ordered Cs2Mg0.5Zn2.5Te4 [I222], gap: own, wavelength: 248, period: 100, width: 30, height: 150
functional: Meep, on r2SCAN with the gap of VASP's r2SCAN
wire grid polarizer contrast ratio at 248 nm: 39.2 dB
wire-grid transmittance T at λ = 248 nm: 43 %